Calculations on cubic PtBiAs [P213, cubic] with DFT-PBEsol yield a refractive index at 193 nm of 1.291 and an extinction coefficient at 193 nm of 2.273.